First-principles data

With DD-PBE0+SOC, we obtain for AsO4Tl3 in P6_3, no. 173 a calculated lowest direct bandgap of 4.039 eV.
With HSE06, we obtain for amorphous aluminum silicon oxynitride (Si/(Al+Si) = 0.4, N/(N+O) = 0.35) (remark: a learned potential made the glass) a calculated energy gap including band tails of 4.270 eV.
With r2SCAN, we obtain for Al4CaO7 in Pmn2_1, no. 31 (remark: signs depend on the cell's orientation) a linear electrooptic coefficient r33 (ionic term) of 3.82 pm/V, a linear electrooptic coefficient r51 (ionic term) of 1.24 pm/V, a linear electrooptic coefficient r23 (ionic term) of 0.91 pm/V, a linear electrooptic coefficient r13 (ionic term) of 0.63 pm/V and a linear electrooptic coefficient r42 (ionic term) of -0.01 pm/V.
Calculations on Co2Cu2Ni in P-1, no. 2 (P-1 order with 50% unlike pairs) with HSE06 (remark: doubtful: it includes the strain energy of another functional's geometry) yield a heat of formation of 0.03 eV atom⁻¹.